Simulation summary

BaGa4O7 in Pmn21, conduction electrons; HSE06 + spin-orbit coupling; Seebeck coefficient S at T = 900 K and doping concentration 1e+18 cm⁻³ -506 μV/K; Seebeck coefficient S at T = 900 K and doping concentration 1e+19 cm⁻³ -310 μV/K; Seebeck coefficient S at T = 900 K and doping concentration 1e+20 cm⁻³ -134 μV/K
AlO6Y3 in Cmc21, conduction electrons; r²SCAN + spin-orbit coupling; Seebeck coefficient S at T = 900 K and doping concentration 1e+18 cm⁻³ -749 μV/K; Seebeck coefficient S at T = 900 K and doping concentration 1e+19 cm⁻³ -551 μV/K; Seebeck coefficient S at T = 900 K and doping concentration 1e+20 cm⁻³ -355 μV/K; Seebeck coefficient S at T = 900 K and doping concentration 1e+21 cm⁻³ -168 μV/K
CoSb2-type IrN2, positive charge carriers (holes); HSE06 + spin-orbit coupling; Seebeck coefficient S at T = 900 K and doping concentration 1e+18 cm⁻³ 646 μV/K; Seebeck coefficient S at T = 900 K and doping concentration 1e+19 cm⁻³ 529 μV/K; Seebeck coefficient S at T = 900 K and doping concentration 1e+20 cm⁻³ 336 μV/K; Seebeck coefficient S at T = 900 K and doping concentration 1e+21 cm⁻³ 160 μV/K
LiBaP in P63/mmc, electrons; HSE06 + spin-orbit coupling; Seebeck coefficient S at T = 900 K and doping concentration 1e+18 cm⁻³ -687 μV/K; Seebeck coefficient S at T = 900 K and doping concentration 1e+19 cm⁻³ -489 μV/K; Seebeck coefficient S at T = 900 K and doping concentration 1e+20 cm⁻³ -295 μV/K; Seebeck coefficient S at T = 900 K and doping concentration 1e+21 cm⁻³ -130 μV/K